Computed values

* Ti4AlC2Se (P-6m2): AM05 unit cell volume (8 atoms) 106.7 Å³
* TlAgTiF6 (P3): DFT (r2SCAN) unit cell volume 145.5 Å³, number of atoms in the cell 9
* W3S8O (Cmmm): DFT (PBEsol) unit cell volume (Z = 2) 625.3 Å³
* Ca3Cu2Al7 (C2/m): DFT (r2SCAN) unit cell volume (Z = 2) 457.1 Å³
* lanthanum scandate (LaScO3) (R-3): LAK unit cell volume (hexagonal axes) 444.1 Å³, number of formula units Z 6
* vanadium dihydride (VH2) (I4/mmm): r2SCAN+rVV10 unit cell volume 39.24 Å³, number of atoms in the cell 6
* NaLiCl2 (P4/mmm): DFT (r2SCAN) unit cell volume 78.72 Å³, number of formula units Z 1
* Nb2WV3C3 (R3): PET-OMat-S (machine-learned potential) unit cell volume (hexagonal axes, 27 atoms) 332.5 Å³
* Sc4Hf3Zr2C6N2HF (R3m): DFT (r2SCAN) unit cell volume (hexagonal axes, 57 atoms) 693.1 Å³
* PtGe11O24 (C2/c): r2SCANh unit cell volume (144 atoms) 1319 Å³
* HfZrO4 (Pmn21): DFT (r2SCAN) unit cell volume (12 atoms) 120.1 Å³, volume per atom 10.01 Å³
* Co2FeGa (Fm-3m): HSEsol unit cell volume 180.9 Å³, number of formula units Z 4
* Ag2PtBr6 (P-31m): r2SCAN+rVV10 unit cell volume 228.8 Å³, number of formula units Z 1
* WTiO4 (Cm): PET-MAD-S 1.6 (machine-learned potential) unit cell volume 297.4 Å³, number of atoms in the cell 24
* V2Mn3 (I4/mmm): AM05 unit cell volume 112.0 Å³, number of formula units Z 2
* TiMo (Pmmn): EAM (force field) unit cell volume 265.3 Å³, number of formula units Z 8, volume per atom 16.58 Å³